Calculated properties

[r2SCAN+SOC] Hf3ZrC2N2 (P4/mmm): enthalpy of formation = -1.57 eV/atom
[DFT (r2SCAN)] orthorhombic NiInHfSe3 (No. 63): enthalpy of formation = -0.89 eV/atom
[r2SCAN+rVV10] trigonal Ni2IrTe6 (No. 162): enthalpy of formation = -0.28 eV/atom
[r2SCAN+rVV10] monoclinic AuNbS3 (No. 11): enthalpy of formation = -0.71 eV/atom